First-principles data

According to r²SCAN+U, BaCu(TeO3)2 (C2/c) has an abs(C$_{Q}$) for Cu of 38.2 MHz, a highest-frequency Cu NQR line of 19.2 MHz, a tellurium electric field gradient (V$_{zz}$) of -43.8 ×10²¹ V/m² and an electric field gradient asymmetry η at the tellurium nucleus of 0.18.

At the DFT (r2SCAN) level, Cs$_{2}$Cu$_{3}$AcF$_{12}$ (R$\bar{3}$m) shows an abs(C$_{Q}$) for Cu of 75.5 MHz, a highest-frequency Cu NQR line of 37.8 MHz, an actinium electric field gradient (V$_{zz}$) of 31.3 ×10²¹ V/m² and an electric field gradient asymmetry η at the actinium nucleus of 0.00.

According to r²SCAN+rVV10, Hg$_{2}$AlSbCl$_{4}$ (Pbcn) has an abs(C$_{Q}$) for Sb of 43.3 MHz and a highest-frequency Sb NQR line of 12.1 MHz.

At the DFT (r2SCAN) level, LaNiPdSn$_{2}$ (P4/nmm) shows an abs(C$_{Q}$) for Pd of 22.6 MHz and a highest-frequency Pd NQR line of 6.77 MHz.

According to r²SCAN+rVV10, ScInSnI6 (P312) has an abs(C$_{Q}$) for I of 409 MHz and a highest-frequency I NQR line of 122 MHz.

According to r²SCAN+U, PbCuO$_{2}$Cl (Cmcm) has an abs(C$_{Q}$) for Cl of 3.17 MHz and a highest-frequency Cl NQR line of 1.67 MHz.

According to DFT (r2SCAN), Ho$_{2}$O$_{2}$S (P$\bar{3}$m1) has an abs(C$_{Q}$) for S of 2.88 MHz and a highest-frequency S NQR line of 1.44 MHz.

According to DFT (r2SCAN), Bi6VO12 (R-3) has an abs(C$_{Q}$) for V of 0.433 MHz and a highest-frequency V NQR line of 0.093 MHz.

At the DFT (r2SCAN) level, MgPt$_{6}$Ge (P4/mmm) shows an abs(C$_{Q}$) for Ge of 1.60 MHz and a highest-frequency Ge NQR line of 0.266 MHz.

According to DFT (r2SCAN), BaCu$_{2}$Zn$_{9}$ (I4$_{1}$/amd) has an abs(C$_{Q}$) for Cu of 12.7 MHz and a highest-frequency Cu NQR line of 6.57 MHz.

According to DFT (r2SCAN), LaSc2Au4Zn (R-3m) has an abs(C$_{Q}$) for Sc of 26.3 MHz, a highest-frequency Sc NQR line of 5.64 MHz, a zinc electric field gradient (V$_{zz}$) of -1.39 ×10²¹ V/m², an electric field gradient asymmetry η at the zinc nucleus of 0.00, an abs(C$_{Q}$) for Zn of 4.10 MHz and a highest-frequency Zn NQR line of 1.23 MHz.

According to DFT (r2SCAN), Y$_{3}$RuIn (Fmmm) has an abs(C$_{Q}$) for In of 38.4 MHz and a highest-frequency In NQR line of 6.33 MHz.

According to DFT (r2SCAN), Cu$_{2}$MnTiS$_{4}$ (I$\bar{4}$2m) has an abs(C$_{Q}$) for Mn of 13.4 MHz, a highest-frequency Mn NQR line of 4.02 MHz, a titanium electric field gradient (V$_{zz}$) of -0.153 ×10²¹ V/m², an electric field gradient asymmetry η at the titanium nucleus of 0.01, an abs(C$_{Q}$) for Ti of 0.915 MHz and a highest-frequency Ti NQR line of 0.196 MHz.

According to r²SCAN+U, DyCrO$_{4}$ (I4$_{1}$22) has an abs(C$_{Q}$) for O of 2.63 MHz and a highest-frequency O NQR line of 0.700 MHz.

At the r²SCAN+rVV10 level, Ca2ZnSbAs (P21/m) shows an abs(C$_{Q}$) for Sb of 60.2 MHz, a highest-frequency Sb NQR line of 15.9 MHz, an arsenic electric field gradient (V$_{zz}$) of 9.43 ×10²¹ V/m², an electric field gradient asymmetry η at the arsenic nucleus of 0.71, an abs(C$_{Q}$) for As of 70.9 MHz and a highest-frequency As NQR line of 38.4 MHz.

At the DFT (r2SCAN) level, NiCuSi (P21/m) shows an abs(C$_{Q}$) for Cu of 14.8 MHz, a highest-frequency Cu NQR line of 7.38 MHz, a silicon electric field gradient (V$_{zz}$) of -2.61 ×10²¹ V/m² and an electric field gradient asymmetry η at the silicon nucleus of 0.52.

According to r²SCAN+U, GaMoF$_{6}$ (R$\bar{3}$) has an abs(C$_{Q}$) for Mo of 0.380 MHz, a highest-frequency Mo NQR line of 0.114 MHz, a fluorine electric field gradient (V$_{zz}$) of 12.8 ×10²¹ V/m² and an electric field gradient asymmetry η at the fluorine nucleus of 0.29.

At the DFT (r2SCAN) level, CaRh$_{6}$Sb$_{3}$As (P$\bar{6}$m2) shows an abs(C$_{Q}$) for Sb of 150 MHz, a highest-frequency Sb NQR line of 39.8 MHz, an arsenic electric field gradient (V$_{zz}$) of -2.17 ×10²¹ V/m², an electric field gradient asymmetry η at the arsenic nucleus of 0.00, an abs(C$_{Q}$) for As of 16.3 MHz and a highest-frequency As NQR line of 8.17 MHz.

According to DFT (r2SCAN), Ti$_{2}$VAlC (P4/mmm) has an abs(C$_{Q}$) for V of 16.6 MHz, a highest-frequency V NQR line of 3.55 MHz, an aluminum electric field gradient (V$_{zz}$) of -0.13 ×10²¹ V/m², an electric field gradient asymmetry η at the aluminum nucleus of 0.00, an abs(C$_{Q}$) for Al of 0.456 MHz and a highest-frequency Al NQR line of 0.137 MHz.

According to DFT (r2SCAN), Sr$_{2}$Mg$_{3}$Au$_{6}$ (R$\bar{3}$c) has an abs(C$_{Q}$) for Mg of 7.48 MHz and a highest-frequency Mg NQR line of 2.04 MHz.

According to DFT (r2SCAN), TiTaRh (C2/m) has an abs(C$_{Q}$) for Ta of 719 MHz and a highest-frequency Ta NQR line of 154 MHz.

According to r²SCAN+rVV10, Sr$_{5}$GeBi$_{2}$ (Pnma) has an abs(C$_{Q}$) for Bi of 112 MHz and a highest-frequency Bi NQR line of 17.4 MHz.

At the DFT (r2SCAN) level, EuPdSi$_{3}$ (I4mm) shows an abs(C$_{Q}$) for Pd of 33.2 MHz and a highest-frequency Pd NQR line of 9.95 MHz.

According to r²SCAN+U+rVV10, VO$_{2}$Te (C2/m) has an abs(C$_{Q}$) for O of 1.14 MHz, a highest-frequency O NQR line of 0.332 MHz, a tellurium electric field gradient (V$_{zz}$) of -66.1 ×10²¹ V/m² and an electric field gradient asymmetry η at the tellurium nucleus of 0.11.